Compound; Symmetry; System; Theory; Result
monoclinic ordered CsHg0.75Zn0.25In0.5Al0.5Te3; C2/c, monoclinic; (1 1 0)-oriented surface; DFT (r2SCAN); surface energy 0.22 J/m2
orthorhombic PdIn; Cmcm, orthorhombic; -; DFT (r2SCAN); states at the Fermi level 0.33 per eV per atom
LiCa2LaSe4; P2/m; -; r2SCAN+rVV10; electron effective mass 0.48 m_e
Hf3O3N2; Cmcm; at 600 K; DFT (r2SCAN); "lattice thermal conductivity within one 100 nm grain (a) 5.3 W/(m K); lattice thermal conductivity within one 100 nm grain (b) 3.3 W/(m K); lattice thermal conductivity within one 100 nm grain (c) 5.4 W/(m K)"